Computed values

ordered inverse spinel MgIn2O4 in P4122, tetragonal was studied in r2SCAN, where its E_f equals -2.15 eV/atom.